Computed values

the Pt3Sn (111)/fluorite-type NiSi2 (110) interface was studied in r2SCAN+rVV10 (remark: this method failed its lab check), where its separation work equals 2.83 J/m^2 and its min(W_sep, 2γ_metal) equals 2.83 J/m^2.
Within r2SCAN+rVV10, a CsCl-type TbZn (110)/fcc Ac (111) stack is found to have an ideal work of separation (W_sep) of 1.76 J/m^2, a closest atomic contact across the interface of 3.20 angstrom and a ΔΦ (TbZn relative to Ac) of 0.541 eV.
Within r2SCAN+rVV10, a tetragonal HgCdTe2 (100) [zincblende (110)]/orthorhombic InS (100) stack, coincidence cell 2 is found to have an ideal work of separation (W_sep) of 0.144 J/m^2, a closest atomic contact across the interface of 2.52 angstrom and an interfacial dipole shift of -0.986 eV.
Within r2SCAN+rVV10, a tetragonal CdGeAs2 (100)/monoclinic Ga2O3 (100) stack is found to have an ideal work of separation (W_sep) of 0.562 J/m^2, a closest atomic contact across the interface of 1.93 angstrom and an interfacial dipole shift of 0.282 eV.
Within r2SCAN+rVV10, P63/mmc SrCuAs(10-10) on Pm-3m BaSnO3(110), fit 3 is found to have an ideal work of separation (W_sep) of 1.35 J/m^2, a closest atomic contact across the interface of 2.36 angstrom and an interfacial dipole shift of -0.896 eV.
Within r2SCAN+rVV10, Fm-3m BaS(100) on P42/ncm AuBr(001) is found to have an ideal work of separation (W_sep) of 0.262 J/m^2, a closest atomic contact across the interface of 3.24 angstrom and an interfacial dipole shift of -0.381 eV.
Fm-3m BaO(100) on R-3m KDyS2(10-11) was studied in r2SCAN+rVV10, where its ideal work of separation (W_sep) equals 0.369 J/m^2, its closest atomic contact across the interface equals 2.61 angstrom and its interfacial dipole shift equals 0.426 eV.
Within r2SCAN+rVV10, a zircon-type HfSiO4 (110)/antifluorite Na2Te (110) stack is found to have an ideal work of separation (W_sep) of 0.905 J/m^2, a closest atomic contact across the interface of 2.20 angstrom and an interfacial dipole shift of 0.980 eV.